Compound & Symmetry & Method & Result \\
\hline
Ni$_2$Pt$_3$Si$_3$ & #55 & r2SCAN & cell volume V 217.6 Å³; number of formula units Z 2 \\
Na$_2$ZnTiSSe$_3$ & #8 & MACE-MPA-0+D3(BJ) (machine-learned potential) & volume of the conventional unit cell 379.1 Å³; number of formula units Z 2; volume per atom 23.69 Å³ \\
CaSO$_4$ (anhydrous calcium sulfate) & #64 & r2SCAN & conventional cell volume 599.0 Å³; number of formula units Z 8; volume per atom 12.48 Å³ \\
La$_2$PtGa & #123 & TM & cell volume 99.42 Å³; number of formula units Z 1 \\